DFT results

At the r2SCAN level, Ca2MgY in P4mm shows a cell volume V (Z = 1) of 139.8 Å³.